DFT results

Q: What does PET-OMat-S (machine-learned potential) give for CoPd (P$\bar{3}$m1)?
A: The cell volume V (4 atoms) is 53.18 Å³ and the volume per atom is 13.29 Å³.

Task: estimate the LDA result for Te (Pm-3m).
Answer: cell volume V (1 atom) 31.41 Å³

Task: estimate the rMS-RPBEl result for Be$_{2}$Cd$_{3}$STe$_{4}$ (R3m).
Answer: cell volume V (hexagonal axes, Z = 3) 860.6 Å³

Task: estimate the WC result for Na4LiF5 (R-3m).
Answer: cell volume V (hexagonal axes) 352.8 Å³ and number of formula units Z 3

Q: What does PBE+D3(BJ) give for Cs3TlCl6 (Fm-3m)?
A: The cell volume V is 1577 Å³ and the number of atoms in the cell is 40.

Q: What does r2SCAN+rVV10 give for PdTiSe4 (P2/m)?
A: The cell volume V is 133.8 Å³, the number of formula units Z is 1 and the volume per atom is 22.30 Å³.

Task: estimate the r2SCAN result for BaLaN$_{5}$Zr$_{2}$ (P4/mmm).
Answer: cell volume V (Z = 1) 147.1 Å³ and volume per atom 16.34 Å³

Task: estimate the r2SCAN+D4 result for CuO$_{5}$Si$_{2}$ (Imm2).
Answer: cell volume V 458.6 Å³, number of atoms in the cell 32 and volume per atom 14.33 Å³